Simulation summary

BeWO4 (space group I-4); HSE; calculated least direct gap 6.48 eV
Ti6GaGe (space group P-6m2); r²SCAN; electrons per atom (filled shells, Ge 4s) 1.4; band centre from the Fermi level (filled shells, Ge 4s) -9.45 eV; electrons per atom (filled shells, Ge 4p) 3.3; band centre from the Fermi level (filled shells, Ge 4p) -3.42 eV
Sr₂CoRuO₆ (space group C2/m); r²SCAN+U; elastic constant (C46) -14.1 GPa
V8Cr (space group I4/mmm), (101) surface, 8.4 Å film; HSE; calculated band gap 0.00 eV
grossite CaAl₄O₇ (100) surface, terminated by half a plane of CaO, with AlO₂ beneath, from the bulk band edges; HSE; surface electron affinity 1.15 eV
Ga2AlAs3 (space group I-4m2); HSE; calculated band gap 1.70 eV
Sc₃Si₅/4H-SiC(0001); r²SCAN with HSE06 band edges (remark: this method failed its lab check); electron barrier 1.30 eV; hole barrier 1.84 eV
Hg3Cd3In (space group I4mm), start: r²SCAN; G0W0 from r²SCAN; lifetime of electrons at 2 eV by G0W0 15.4 fs; inelastic mean free path of electrons at 2 eV by G0W0 21.9 nm; lifetime of holes at 2 eV by G0W0 13.4 fs; inelastic mean free path of holes at 2 eV by G0W0 15.2 nm; inelastic mean free path of electrons at 5 eV by G0W0 3.6 nm
W8NbMo (space group P-1), -3% biaxial strain in the (001) plane; AM05; density of states within about 0.2 eV of the Fermi level 0.450 states/eV per atom
Cu2ZnSI2 (space group Cmc21); r²SCAN+rVV10; mean Bader basin volume (Cu) 15.7 Å³; mean Bader basin volume (Zn) 14.5 Å³; mean Bader basin volume (S) 25.2 Å³; mean Bader basin volume (I) 37.0 Å³
NaLiGeTeO₆ (space group R3), -2% biaxial strain in the (0001) plane; GGA-PBEsol; calculated band gap 3.39 eV
SrMgAl (space group P4/nmm); r²SCAN; density of states within about 0.2 eV of the Fermi level 0.619 states/eV per atom; Drude plasma energy (mean over directions) 3.884 eV; Drude plasma energy (in the basal plane) 4.564 eV; Drude plasma energy (along c) 1.895 eV; resistivity times mean free path, ρλ (mean over directions) 18.59 10⁻¹⁶ Ω m²; resistivity times mean free path, ρλ (in the basal plane) 13.52 10⁻¹⁶ Ω m²
Ca₂Y₃Sn₄ (space group P2₁/c); r²SCAN; magnetisation 0.041 T; spin polarisation at Fermi level 47 %
triclinic H₃BO₃; r²SCAN+rVV10; elastic constant (C11) 20.0 GPa; elastic constant (C12) 4.6 GPa; elastic constant (C13) 3.9 GPa; elastic constant (C22) 61.0 GPa; elastic constant (C23) 28.7 GPa; elastic constant (C33) 65.4 GPa
ZrSnO4 (space group I41md); rigid-ion Morse (force field); volume 12.4 Å³/atom
HfTeSe₄ (space group P2/m); HSE; calculated least direct gap 1.13 eV